Computed values

According to DFT-LDA, HfTaNbC3 (P-3m1) has a unit cell volume (Z = 2) of 133.5 Å³.
According to HISS, Co$_{2}$Pt$_{7}$ (P$\bar{3}$1m, trigonal) (remark: doubtful) has a unit cell volume of 132.2 Å³ and a number of atoms in the cell of 9.
According to DFT-LDA, AlN$_{2}$Sc (P4/mmm, tetragonal) has a conventional cell volume of 38.71 Å³ and a number of formula units Z of 1.
According to r2SCAN meta-GGA, GaAl3O6 (C2/m) has a unit cell volume of 383.6 Å³, a number of formula units Z of 4 and a volume per atom of 9.590 Å³.
At the DFT (PBEsol) level, RuPt2Al3 (P4/mmm) shows a cell volume (Z = 1) of 83.01 Å³.
At the MACE-MPA-0 (machine-learned potential) level, GeMn$_{3}$ (P6$_{3}$/mmc, hexagonal) shows a unit-cell volume of 94.94 Å³ and a number of formula units Z of 2.
At the r2SCAN meta-GGA level, NbW (Cmmm) shows a unit cell volume (Z = 2) of 67.00 Å³.
At the DFT (PBE) level, delta-vanadium nitride shows a unit cell volume (8 atoms) of 69.94 Å³.